Calculated properties

InGaAlP3 (indium gallium aluminum phosphide) in P21, neutral vacancy on the Ga sublattice, cell size N_atoms = 24 by r²SCAN => mean outward shift of the defect site's first shell of neighbours -0.088 Å, largest shift of a host atom 0.216 Å